{"formula": "Ca2Pd3Al4Si", "sg": "P-4m2", "xc": "DFT (r2SCAN)", "colour CIELAB (L*)": 83, "colour CIELAB (a*)": -1, "colour CIELAB (b*)": 5, "colour CIELAB (C*)": 5}
{"formula": "Sc3HfC2S2", "sg": "P3m1", "xc": "DFT (r2SCAN)", "bulk modulus [GPa]": 145}
{"formula": "sillenite-type bismuth silicon oxide", "case": "r²SCAN-relaxed geometry", "xc": "DD-r²SCANH with spin-orbit coupling", "theoretical band gap [eV]": 3.7, "experimental value": "band gap = 3.4 eV (80 K, photocurrent excitation)"}
{"formula": "GaRu₂La₆", "sg": "C2/m, no. 12", "xc": "DFT (r2SCAN)", "interband ε2 (3 eV)": 14, "interband ε2 (5 eV)": 6.9}
{"formula": "Cu₂SrSiSe₄", "sg": "P3₁21, no. 152", "xc": "r²SCAN+rVV10", "formation energy [eV per atom]": -0.9}
{"formula": "La3NiInS7", "sg": "P63", "xc": "DFT (r2SCAN)", "mean linear thermal expansion (100 K) [ppm/K]": 5.4, "mean linear thermal expansion (200 K) [ppm/K]": 8.4, "mean linear thermal expansion (300 K) [ppm/K]": 9.2, "mean linear thermal expansion (400 K) [ppm/K]": 9.6, "mean linear thermal expansion (500 K) [ppm/K]": 9.7, "mean linear thermal expansion (700 K) [ppm/K]": 9.9}
{"formula": "ZnTi₃N", "sg": "P6₃/mmc, no. 194", "xc": "DFT (r2SCAN)", "mean interband ε2 from 800 to 2500 nm": 28}
{"formula": "Sr2IrAl2", "sg": "R-3m", "xc": "DFT (r2SCAN)", "site moments (Sr) [μB]": 0.04, "site moments (Ir) [μB]": 0.11}